YSc2Cu2 [Cmcm]
functional: DFT-r2SCAN
distance to the convex hull: 62 meV per atom
crystal binding energy relative to isolated atoms: 4.15 eV/atom
N(EF): 0.88 per eV per atom
bare Sommerfeld coefficient: 10.35 mJ/(mol K²)
D_calc: 5.08 g cm⁻³

Hg3Tl4O2 [C2/m]
functional: r2SCAN+rVV10
distance to the convex hull: 88 meV per atom
crystal binding energy relative to isolated atoms: 2.29 eV/atom
N(EF): 0.03 per eV per atom
bare Sommerfeld coefficient: 0.63 mJ/(mol K²)
D_calc: 10.75 g cm⁻³
spin-orbit-corrected formation energy per atom: -0.310 eV/atom

CaLaNi6Pd2B2 [P6/mmm]
functional: DFT-r2SCAN
distance to the convex hull: 0.0 meV per atom
crystal binding energy relative to isolated atoms: 5.03 eV/atom
N(EF): 0.24 per eV per atom
bare Sommerfeld coefficient: 6.8 mJ/(mol K²)
D_calc: 7.92 g cm⁻³

Sr2Ag9In3 [Cmcm]
functional: DFT-r2SCAN
distance to the convex hull: 16 meV per atom
crystal binding energy relative to isolated atoms: 2.84 eV/atom
N(EF): 0.32 per eV per atom
bare Sommerfeld coefficient: 10.6 mJ/(mol K²)
D_calc: 8.14 g cm⁻³